Sn3NbS8 in No. 164, at 2 GPa by HSE06+D3(BJ) => lowest q = 0 optical phonon frequency ν_opt (minus sign if imaginary) -62.26 cm⁻¹
AlZn3 in No. 12, biaxial ε∥ = -1%, (010) plane by DFT (r2SCAN) => lowest q = 0 optical phonon frequency ν_opt (minus sign if imaginary) 85.17 cm⁻¹
Ru2Ni3Ag in P4/mmm by hybrid DFT (HSE06) => lowest q = 0 optical phonon frequency ν_opt (minus sign if imaginary) 85.23 cm⁻¹
CuMgSrSi2 in No. 119 by PET-OMat-S (machine-learned potential) => lowest q = 0 optical phonon frequency ν_opt (minus sign if imaginary) 106.0 cm⁻¹
HfTi2Ta2N5 in R-3m by PET-OMat-S (machine-learned potential) => lowest q = 0 optical phonon frequency ν_opt (minus sign if imaginary) 76.78 cm⁻¹
Pb2TiSrO6 in No. 216 by SevenNet-0 (machine-learned potential) => lowest q = 0 optical phonon frequency ν_opt (minus sign if imaginary) -162.1 cm⁻¹
Cd2AgBO4 in No. 121, fixed AgZn2BO4 cell by PET-OMat-S (machine-learned potential) => lowest q = 0 optical phonon frequency ν_opt (minus sign if imaginary) -93.00 cm⁻¹
NbZnF6 in No. 149, at 15 GPa by SevenNet-l3i5 (machine-learned potential) => lowest q = 0 optical phonon frequency ν_opt (minus sign if imaginary) 73.77 cm⁻¹
HfSe3 in P21/m, -1.5% uniaxial strain along [010] by r²SCAN+D3(BJ) => lowest q = 0 optical phonon frequency ν_opt (minus sign if imaginary) 50.09 cm⁻¹
GdSbO4 in No. 13 by DFT-PBEsol => lowest q = 0 optical phonon frequency ν_opt (minus sign if imaginary) 102.8 cm⁻¹
WGe2 in P6222, on the lattice of CrGe2 by DFT-PBEsol => lowest q = 0 optical phonon frequency ν_opt (minus sign if imaginary) 121.7 cm⁻¹
B4P3N in No. 44, biaxial ε∥ = +2%, (010) plane by r²SCAN+rVV10 => lowest q = 0 optical phonon frequency ν_opt (minus sign if imaginary) 84.99 cm⁻¹
AlCu in No. 221, biaxial ε∥ = +0.8%, (001) plane by DFT-PBEsol (remark: doubtful: the k-mesh, or the interpolation on it, may be too coarse) => lowest q = 0 optical phonon frequency ν_opt (minus sign if imaginary) 254.7 cm⁻¹
MgCdTeS in Pm, +5.4% shear strain between [001] and [010] by PET-MAD-S 1.6 (machine-learned potential) => lowest q = 0 optical phonon frequency ν_opt (minus sign if imaginary) 28.22 cm⁻¹
NaPbIrH6 in F-43m by DFT (LDA) => lowest q = 0 optical phonon frequency ν_opt (minus sign if imaginary) 72.30 cm⁻¹
D022 niobium trialuminide, biaxial ε∥ = -2.4%, (110) plane by MACE-MPA-0 (machine-learned potential) => lowest q = 0 optical phonon frequency ν_opt (minus sign if imaginary) 212.8 cm⁻¹